Calculated properties

DFT-LDA run on Ga3P2As (I-4m2, no. 119) finished: volume of the conventional unit cell (12 atoms) = 244.9 Å³
r2SCAN+rVV10 run on OsTa3Se2 (P4mm) finished: volume of the conventional unit cell = 110.9 Å³, number of atoms in the cell = 6
PET-OMat-S (machine-learned potential) run on MoNbAl2 (P4/mmm, no. 123) finished: volume of the conventional unit cell = 64.50 Å³, number of atoms in the cell = 4
r2SCAN+rVV10 run on C14H11NO3 (P2_1, no. 4) finished: volume of the conventional unit cell = 575.4 Å³, number of atoms in the cell = 58, volume per atom = 9.920 Å³
r2SCAN meta-GGA run on Ni2CuAl5 (Imm2, no. 44) finished: volume of the conventional unit cell = 209.7 Å³, number of atoms in the cell = 16, volume per atom = 13.11 Å³
SevenNet-l3i5 (machine-learned potential) run on LiBiO3 (R-3c) finished: volume of the conventional unit cell (hexagonal axes, 30 atoms) = 377.2 Å³
rev-vdW-DF2 run on ZrTiSe3Te (Cm) finished: volume of the conventional unit cell = 295.9 Å³, number of formula units Z = 2, volume per atom = 24.65 Å³
r2SCAN meta-GGA run on Co2NiPt (P4/mmm, no. 123) finished: volume of the conventional unit cell = 48.16 Å³, number of atoms in the cell = 4, volume per atom = 12.04 Å³
r2SCAN meta-GGA run on Ba2La2Mn4O11 (Cmmm, no. 65) finished: volume of the conventional unit cell = 487.5 Å³, number of formula units Z = 2
r2SCAN meta-GGA run on Ba3Au2 (R-3, no. 148) finished: volume of the conventional unit cell (hexagonal axes, 45 atoms) = 1715 Å³, volume per atom = 38.11 Å³
DFT (PBEsol) run on TaTi2Ru (P4/mmm, no. 123) finished: volume of the conventional unit cell (Z = 1) = 62.13 Å³
r2SCAN meta-GGA run on Ti5Sn2 (C2/m, no. 12) finished: volume of the conventional unit cell = 255.5 Å³, number of atoms in the cell = 14
PET-OMat-S (machine-learned potential) run on YPd2AlGa2 (P-3m1, no. 164) finished: volume of the conventional unit cell = 108.7 Å³, number of atoms in the cell = 6, volume per atom = 18.11 Å³
MACE-MPA-0 (machine-learned potential) run on NbIr (P2/m, no. 10) finished: volume of the conventional unit cell (6 atoms) = 97.36 Å³, volume per atom = 16.23 Å³
DFT (PBEsol) run on NaO2I (C2/c, no. 15) finished: volume of the conventional unit cell (Z = 4) = 258.6 Å³, volume per atom = 16.16 Å³
PET-OMat-S (machine-learned potential) run on MnSeO3 (Pnma) (remark: not the ground state) finished: volume of the conventional unit cell (20 atoms) = 258.0 Å³